crystal & space group & method & remark & result & observed \\
\hline
Mg4In3Bi4 & Immm & r2SCAN+rVV10 & - & density ρ 6.91 g cm⁻³ & - \\
amorphous Zn–Ga–Sn–O (24.2 at.% Zn, 11.3 at.% Ga, 7.8 at.% Sn and 56.7 at.% O) & - & r2SCAN+rVV10 & a learned potential made the glass & density ρ 5.86 g cm⁻³ & - \\
AlCo5Ni6 & Immm, orthorhombic & GGA-PBEsol & - & density ρ 8.829 g cm⁻³; mean NN distance 2.419 angstrom; lattice parameter a 3.454 angstrom; b lattice parameter 7.058 angstrom; lattice parameter c 10.40 angstrom; mean separation ⟨d⟩ between cobalt and its 12 closest neighbors 2.458 angstrom & - \\
C3Mo2W & P-62m, hexagonal & r²SCAN & - & density ρ 10.99 g cm⁻³; energy above the lowest-energy combination of other phases 1 meV atom⁻¹; E_coh 7.18 eV atom⁻¹; DOS(EF) 0.18 per eV per atom & - \\
Hf2N & Pnnm & r2SCAN+rVV10 & - & density ρ 13.51 g cm⁻³; E_coh 7.47 eV atom⁻¹; DOS(EF) 0.372 per eV per atom & - \\
amorphous Ni5MoB4 & - & r²SCAN & a learned potential made the glass & density ρ 7.85 g cm⁻³ & - \\
Cu2MgGeSe4 & I-4 & r2SCAN+rVV10 & - & density ρ 5.02 g cm⁻³; energy above the lowest-energy combination of other phases 31 meV atom⁻¹; E_coh 3.68 eV atom⁻¹ & - \\
In2Se3 & P21 & r2SCAN+rVV10 & - & density ρ 5.93 g cm⁻³; energy above the lowest-energy combination of other phases -20 meV atom⁻¹; E_coh 3.35 eV atom⁻¹ & In2Se3 (orthorhombic): density = 5.67 g/cm³; In2Se3 (phase not stated): cohesive energy = 3.05 eV per atom (heats of formation) \\
Ga6Y & P4/nbm, tetragonal & r²SCAN & - & density ρ 6.38 g cm⁻³; energy above the lowest-energy combination of other phases -7 meV atom⁻¹; E_coh 3.37 eV atom⁻¹; DOS(EF) 0.14 per eV per atom & - \\
Mo9Si & P-1, triclinic & r²SCAN & - & density ρ 9.69 g cm⁻³; energy above the lowest-energy combination of other phases 78 meV atom⁻¹; E_coh 5.59 eV atom⁻¹; DOS(EF) 0.50 per eV per atom & - \\
Ti2CN & Fd-3m & r²SCAN & - & density ρ 5.16 g cm⁻³; energy above the lowest-energy combination of other phases 7 meV atom⁻¹; E_coh 6.94 eV atom⁻¹; DOS(EF) 0.32 per eV per atom & - \\
GaSn2Bi & R3m & r2SCAN+rVV10 & - & density ρ 6.43 g cm⁻³; energy above the lowest-energy combination of other phases 20 meV atom⁻¹; E_coh 3.11 eV atom⁻¹; DOS(EF) 0.05 per eV per atom & - \\
GeO2 & Pa-3, cubic & HSE06 & - & density ρ 6.777 g cm⁻³; mean NN distance 1.913 angstrom; lattice parameter a 4.681 angstrom; mean separation ⟨d⟩ between germanium and its 6 closest neighbors 1.913 angstrom & GeO2 (α): density = 6.239 g/cm³ \\
In2S2Te & I4_1md, tetragonal & r2SCAN+rVV10 & - & density ρ 4.52 g cm⁻³; energy above the lowest-energy combination of other phases 35 meV atom⁻¹; E_coh 3.41 eV atom⁻¹ & - \\
YCuSeS & Pnma & r²SCAN & - & density ρ 4.94 g cm⁻³; E_coh 4.89 eV atom⁻¹ & - \\
V5S8 & C2/m & r2SCAN+rVV10 & - & density ρ 3.82 g cm⁻³; energy above the lowest-energy combination of other phases -22 meV atom⁻¹; E_coh 5.01 eV atom⁻¹ & density = 3.9 g/cm³ (single crystal, F2/m setting, measured density) \\